Computed values

Task: estimate the r2SCAN result for Mg5Ga2Sn2 (Cmce).
Answer: interband contribution to ε_2 at 0.5 eV 102, interband contribution to ε_2 at 0.75 eV 66, interband contribution to ε_2 at 1 eV 59, interband contribution to ε_2 at 1.25 eV 47, interband contribution to ε_2 at 1.5 eV 48 and interband contribution to ε_2 at 2 eV 23